{"compound": "IrAs3", "space_group": "Im-3", "system": "C on As's site", "method": "HSE", "charge-state transition level (0/-) referenced to the VBM [eV]": 0.00, "charge-state transition level (0/-) under the CBM [eV]": 0.75}